Computed values

r2SCAN+U+rVV10 gives C₂H₁₈MnN₂O₁₂S₂ [P-1] an electric field gradient (EFG) Vzz at nitrogen nuclei of 2.67 ×10²¹ V/m², a N quadrupolar asymmetry parameter ηQ of 0.29, an absolute value of the nuclear quadrupole coupling constant of nitrogen of 1.32 MHz, a highest N NQR frequency of 1.09 MHz, an electric field gradient (EFG) Vzz at manganese nuclei of -1.23 ×10²¹ V/m² and a Mn quadrupolar asymmetry parameter ηQ of 0.93.

mBEEF predicts that ZrNbSi2Bi2 [P4mm] (+2.4% uniaxial strain along [001], other dimensions held) has a strain energy of 5.719 meV per atom and a longitudinal stress in uniaxial tension (+) or compression (−) of 3.885 GPa.